DFT results

Bi₅Ir₂O₁₂ (space group C2/m, no. 12) | r2SCAN+rVV10 | volume per atom: 14.3 Å^3/atom
Gd₄Mo₄O₁₁ (space group Pbam, no. 55) | r2SCAN+U | distance to the convex hull: 112 meV atom⁻¹ | ρ: 7.65 g/cm3
Sr2CuZnGa2 (space group Ibam) | r2SCAN | real part of the relative permittivity at 633 nm: -3.4 | imaginary part of the dielectric function at 633 nm: 22
Cu₂CdGeSe₂S₂ (space group C2, no. 5), S-on-Se antisite (S_Se), in the growth that favours it most | r2SCAN with HSE06 band edges | E_form at the VBM (q = 0): 0.05 eV